Computed values

Q: What does hybrid DFT (HSE06) give for PdNiBa<sub>2</sub>O<sub>6</sub> [R3, No. 146]?
A: The unit cell volume (hexagonal axes, 30 atoms) is 435.8 Å³.

Task: estimate the WC result for GaB<sub>3</sub>P<sub>4</sub> [P-43m, No. 215].
Answer: cell volume V 109.3 Å³ and number of atoms in the cell 8

Task: estimate the HSE06+D3 result for C<sub>10</sub>H<sub>8</sub>FNO<sub>2</sub>S [P-1, No. 2].
Answer: unit cell volume 477.7 Å³, number of formula units Z 2 and volume per atom 10.38 Å³

Task: estimate the PET-OMat-S (machine-learned potential) result for GaIn<sub>2</sub>Sc<sub>2</sub>N<sub>5</sub> [Cm, No. 8].
Answer: volume of the conventional unit cell 235.8 Å³ and number of atoms in the cell 20

Task: estimate the DFT (LDA) result for C<sub>10</sub>H<sub>8</sub>ClN<sub>3</sub> [P-1, No. 2].
Answer: unit cell volume 407.0 Å³ and number of formula units Z 2

Q: What does DFT (r2SCAN) give for TaUN<sub>3</sub> [Pnma, No. 62]?
A: The volume of the conventional unit cell (Z = 4) is 249.8 Å³.

Task: estimate the TPSS result for Heusler Co<sub>2</sub>MnSi [Fm-3m, No. 225].
Answer: conventional cell volume 173.6 Å³ and number of atoms in the cell 16

Q: What does PET-MAD-S 1.6 (machine-learned potential) give for La2O3 [Pnma]?
A: The unit cell volume is 311.9 Å³, the number of atoms in the cell is 20 and the volume per atom is 15.59 Å³.

Task: estimate the DFT (PBEsol) result for AlTlF<sub>4</sub> [I4/mcm, No. 140].
Answer: unit-cell volume 328.9 Å³ and number of atoms in the cell 24

Q: What does vdW-DF3-opt1 give for Pb2ScBiO6 [Fm-3m]?
A: The volume of the unit cell (40 atoms) is 566.7 Å³.

Q: What does DFT (r2SCAN) give for Al<sub>2</sub>Cr [P6/mmm, No. 191]?
A: The unit cell volume (Z = 1) is 40.53 Å³.

Q: What does vdW-DF-cx give for Ti2Ru [I4/mmm]?
A: The conventional cell volume is 89.01 Å³ and the number of atoms in the cell is 6.

Task: estimate the DFT (LDA) result for Al<sub>3</sub>Cu [P6<sub>3</sub>/mmc, No. 194].
Answer: volume of the conventional unit cell (8 atoms) 121.3 Å³

Task: estimate the r2SCAN+U result for VRu<sub>2</sub>O<sub>6</sub> [Pc, No. 7].
Answer: volume of the unit cell (Z = 2) 183.6 Å³ and volume per atom 10.20 Å³

Q: What does DFT (LDA) give for pyrite-type SnO2 [Pa-3]?
A: The unit cell volume is 129.3 Å³ and the number of formula units Z is 4.

Q: What does HSEsol give for La<sub>2</sub>TaNbP<sub>4</sub>O<sub>24</sub>S<sub>2</sub> [P1, No. 1]?
A: The volume of the unit cell (34 atoms) is 528.7 Å³ and the volume per atom is 15.55 Å³.

Task: estimate the DFT (PBEsol) result for Ni<sub>2</sub>GeSe<sub>4</sub> [Fd-3m, No. 227].
Answer: volume of the unit cell (56 atoms) 1079 Å³

Q: What does PBE+D3(BJ) give for Ga2TeSe [P-3m1]?
A: The unit cell volume is 217.9 Å³ and the number of formula units Z is 2.

Task: estimate the PBE+D3(BJ) result for SnCu<sub>2</sub>P<sub>2</sub>Cl<sub>2</sub> [Fmm2, No. 42].
Answer: volume of the conventional unit cell 576.3 Å³ and number of atoms in the cell 28

Q: What does DFT (LDA) give for SnGaKS<sub>4</sub> [I-4, No. 82]?
A: The volume of the conventional unit cell (14 atoms) is 367.1 Å³.

Q: What does DFT (r2SCAN) give for Nb<sub>2</sub>ZrB<sub>4</sub> [Immm, No. 71]?
A: The cell volume (14 atoms) is 152.9 Å³ and the volume per atom is 10.92 Å³.

Q: What does MACE-MPA-0 (machine-learned potential) give for CaSeO4 [I41/a]?
A: The unit cell volume is 316.9 Å³ and the number of formula units Z is 4.

Task: estimate the MACE-MPA-0 (machine-learned potential) result for VCsN<sub>2</sub> [I4<sub>1</sub>/amd, No. 141].
Answer: volume of the unit cell 296.1 Å³ and number of atoms in the cell 16

Task: estimate the DFT (PBE) result for cinnabar HgTe [P3<sub>1</sub>21, No. 152].
Answer: unit cell volume (6 atoms) 202.3 Å³ and volume per atom 33.72 Å³

Q: What does DFT (PBEsol) give for ZnHg<sub>3</sub>STe<sub>3</sub> [R3m, No. 160]?
A: The unit cell volume (hexagonal axes) is 730.7 Å³ and the number of formula units Z is 3.

Q: What does DFT (PBEsol) give for Au<sub>4</sub>Ti<sub>3</sub> [I4/mmm, No. 139]?
A: The cell volume V is 230.2 Å³ and the number of formula units Z is 2.

Task: estimate the DFT (r2SCAN) result for RbLi6NbO6 [R-3m].
Answer: unit cell volume (hexagonal axes, Z = 3) 426.3 Å³ and volume per atom 10.15 Å³

Q: What does DFT (r2SCAN) give for WZr<sub>3</sub>N<sub>6</sub> [Ia-3, No. 206]?
A: The volume of the unit cell is 998.4 Å³ and the number of atoms in the cell is 80.

Q: What does DFT (r2SCAN) give for InHg<sub>2</sub>CuSe<sub>4</sub> [I-4, No. 82]?
A: The unit cell volume is 431.1 Å³ and the number of atoms in the cell is 16.

Q: What does DFT (r2SCAN) give for Pt<sub>8</sub>Mg<sub>2</sub>Sb [P4/mmm, No. 123]?
A: The volume of the unit cell (Z = 1) is 179.3 Å³.

Q: What does PBE+D3(BJ) give for PtHfSSe<sub>3</sub> [Pm, No. 6]?
A: The volume of the unit cell is 128.2 Å³, the number of formula units Z is 1 and the volume per atom is 21.37 Å³.

Q: What does DFT (r2SCAN) give for BaMg5Ag2 [Immm]?
A: The unit cell volume is 409.9 Å³ and the number of formula units Z is 2.